Calculated properties

Calculations on Si grown at 900 °C and doped with In to 10^19.45 cm⁻³ with VASP (PBEsol with hybrid band edges) yield a log10 of the holes per cm³ of 18.82, a log10 of the compensating charge per cm³ of 13.45 and a log10 of the solubility per cm³ of 16.25. Calculations on cubic gallium(III) arsenide (+3% uniaxial strain along [001]) with Tersoff (force field) yield an energy relative to the unstrained cell of 6.192 meV/atom and a uniaxial stress, positive in tension of 2.977 GPa. Calculations on orthorhombic YNiSi (Pnma) with r2SCAN yield a density of 5.73 g/cm³, an energy above competing phases of 9 meV/atom, a cohesive energy of 5.31 eV/atom and a states at Fermi level of 0.55 per eV per atom. Calculations on NbTaCo6 (P-6m2) with PW91 yield a density of states within about 0.2 eV of the Fermi level of 0.902 states/eV per atom. Calculations on hexagonal AlWRuC (P-6m2) with PET-MAD-S 1.6 (machine-learned potential) yield a lowest optical phonon at the zone centre (negative if imaginary) of 42.38 cm⁻¹. As measured, ZnWO4 (P2/c) has a formation enthalpy of -293 kcal/mol (298 K). Calculations on monoclinic zinc tungsten oxide (P2/c) with r2SCAN yield a formation energy of -2.14 eV per atom. With a learned potential, quasi-harmonic to first order, on a structure that the potential relaxed and DFT didn't, we obtain for paolovite (Pd2Sn) a thermal expansion along c at 300 K by a learned potential of 11.8 10⁻⁶/K. With r2SCAN+rVV10, we obtain for rhombohedral Li3Cu2Cr5Se10 (R3m) a density of 5.39 g/cm³, an energy above competing phases of 30 meV/atom, a cohesive energy of 3.83 eV/atom and a states at Fermi level of 0.11 per eV per atom. With PET-MAD-S 1.6 (machine-learned potential), we obtain for trigonal HfMoSi (P3m1) a bulk modulus of 145 GPa. Calculations on delafossite AgLuO2 (R-3m) with r2SCAN yield a volume of 15.6 Å³ per atom. With PBEsol, we obtain for tetragonal OsAl2 (I4/mmm) (+1.6% biaxial strain in the (001) plane) a calculated band gap of 0.19 eV. Calculations on cubic dipotassium telluride (Fm-3m) with HSE06 yield a net magnetic moment of 0.00 μB per atom.